Computed values

Calculations on YPaN₂Se in I4mm with DFT-r2SCAN yield a distance to the convex hull of 0.0 meV atom⁻¹, an E_coh of 6.56 eV/atom, a D_calc of 7.71 g/cm³ and a formation enthalpy with spin-orbit coupling of -2.053 eV/atom.
With DFT-r2SCAN, we obtain for CaPtZn₂ (011) in Pnma a WF of 2.7 eV.